At the HSE level, the (001) surface of CaBiO2F (P2_1/m) (top layer Bi, then O, from the bulk band edges) shows a surface ionisation energy of 5.01 eV.
At the HSE level, MnCoRh6 (P4/mmm) shows a calculated energy gap of 0.00 eV.
According to r²SCAN+U, V5O12 (C2) has a 3d orbital population per V atom (occupied states) of 2.9, a centroid of the occupied V 3d PDOS (E_VBM = 0) of -4.15 eV, a 2p orbital population per O atom (occupied states) of 4.7 and a centroid of the occupied O 2p PDOS (E_VBM = 0) of -3.29 eV.
At the r²SCAN level, Ca2ZnHfS5 (Cmc21) shows a formation energy relative to the convex hull of 62 meV per atom, an atomization energy per atom of 4.83 eV atom⁻¹, a mass per unit volume of 4.18 g/cm3 and a formation energy with SOC of -1.855 eV atom⁻¹.
According to r²SCAN, Si(001)/CoSi2(001) heterointerface of the sevenfold type with Sb atoms occupying Si sites (1.69×10¹⁴ per cm²) (remark: a nearly equal site gives another shift; the contact is strongly strained; an idealized interface; this method failed its lab check) has an energy on the substitutional site in the interior of Si relative to the main interface site of 0.64 eV, a substitutional impurity energy in the seventh atomic plane of silicon, referenced to the principal interface site of 0.48 eV, an energy for Si-site substitution in the third atomic layer of Si with respect to the main interfacial site of 0.06 eV, a relative energy (Si site in the 2nd Si atomic layer vs. main interface site) of 0.23 eV, an E(Si site, 1st atomic layer of Si) − E(main interface site) of 0.40 eV and an energy difference ΔE (Si site in the 2nd CoSi2 atomic plane minus main interfacial site) of 0.00 eV.
According to PET-OMAD-S (machine-learned potential), Sc3CuRh2Ga3 (P-62m) has a softest optical mode frequency at q = 0 (negative if unstable) of 89.97 cm⁻¹.
At the HSE level, RbY(TeO3)2 (Pnma) (on the r2SCAN structure) shows a calculated energy gap of 4.29 eV.
At the r²SCAN+rVV10 level, I41/a BaAu2O4(112) on Fm-3m SrSe(100) shows an ideal work of separation (W_sep) of 1.34 J/m², a minimum distance across the interface d_min of 1.85 Å and an interface dipole of 1.04 eV.
According to HSE, the (101) surface of Pd2US4 (I41/a) (ending in S over 3 Pd, from the bulk band edges) has a surface ionisation energy of 6.20 eV.
At the GGA-PBEsol level, Fe4Co3Pd (I4/mmm) shows a S-wave velocity of the polycrystalline material of 2.888 km s⁻¹ and a ΘD (elastic) of 426.7 K.
According to r²SCAN, Ca3Zn2In3 (Cmcm) has a reflectance at a wavelength of 450 nm of 51 %, a reflectance at a wavelength of 550 nm of 61 %, a reflectance at a wavelength of 633 nm of 63 % and a reflectance at a wavelength of 650 nm of 64 %.
According to r²SCAN, U3Pt3Sn4 (I-43d) has a density of states at the Fermi energy of 0.97 per eV per atom.